Task: estimate the DFT-r2SCAN result for hexagonal intermetallic CaZnSn (space group P6_3mc).
Answer: imaginary dielectric function ε_2 (interband only) at 0.5 eV 5.7, imaginary dielectric function ε_2 (interband only) at 0.75 eV 1.7, imaginary dielectric function ε_2 (interband only) at 1 eV 1.6, imaginary dielectric function ε_2 (interband only) at 1.25 eV 9.8, imaginary dielectric function ε_2 (interband only) at 1.5 eV 16 and imaginary dielectric function ε_2 (interband only) at 2 eV 35

Task: estimate the DFT-r2SCAN result for monoclinic intermetallic SrAu9Zn3 (space group C2/m).
Answer: imaginary dielectric function ε_2 (interband only) at 0.5 eV 102, imaginary dielectric function ε_2 (interband only) at 0.75 eV 59, imaginary dielectric function ε_2 (interband only) at 1 eV 41, imaginary dielectric function ε_2 (interband only) at 1.25 eV 31, imaginary dielectric function ε_2 (interband only) at 1.5 eV 24 and imaginary dielectric function ε_2 (interband only) at 2 eV 13

Task: estimate the DFT-r2SCAN result for tetragonal palladium gold phosphide (Pd5AuP) (space group P4/mmm).
Answer: imaginary dielectric function ε_2 (interband only) at 3 eV 13 and imaginary dielectric function ε_2 (interband only) at 5 eV 6.0

Task: estimate the DFT-r2SCAN result for tetragonal intermetallic MgAgZn2 (space group I-4m2).
Answer: imaginary dielectric function ε_2 (interband only) at 3 eV 9.0 and imaginary dielectric function ε_2 (interband only) at 5 eV 1.7